Compound; Theory; Remark; Valence offset (film less substrate) [eV]; Conduction offset (film less substrate) [eV]
CaSnO3(001) (Pnma)/AlInAs2(100) (P-4m2) [zincblende (110)] interface; r2SCAN+rVV10 with HSE06 band edges; -; -3.45; -0.643
RbDyS2(10-14) (R-3m)/BaTiO3(210) (P4mm) interface; r2SCAN+rVV10 with HSE06 band edges; 4f levels left out; 1.02; 0.872
GeO2(110) (P42/mnm)/AgAlO2(10-10) (P63/mmc) interface; r2SCAN+rVV10 with HSE06 band edges; -; -2.87; -2.00
Fd-3m C(110) on F-43m ScPtSb(110); r2SCAN+rVV10 with HSE06 band edges; -; -1.07; 3.46
KF(100) (Fm-3m)/MnSe(100) (Fm-3m) interface; r2SCAN+rVV10 with HSE06 band edges; -; -5.92; 0.287
P63/mmc MoSe2(0001) on P-43m Cu3TaSe4(110); r2SCAN+rVV10 with HSE06 band edges; -; -0.35; -1.34
MgB7(001) (Imma)/InAs(110) (F-43m) interface, coincidence cell 2; r2SCAN+rVV10 with HSE06 band edges; -; -0.792; 1.07
FeAs2(010) (Pnnm)/Bi2Al4O9(010) (Pbam) interface; r2SCAN+rVV10 with HSE06 band edges; -; 1.45; -1.08